Simulation summary

[hybrid DFT (HSE06)] Sn2Pt3Sr in P6/mmm: theoretical band gap = 0.00 eV
[hybrid DFT (HSE06)] RuTa3 in Fm-3m: theoretical band gap = 0.00 eV
[DFT (r2SCAN)] Ga4Mn5V in P4/mmm: theoretical band gap = 0.00 eV
[hybrid DFT (HSE06)] Ni7CuS16 in P-1: theoretical band gap = 0.71 eV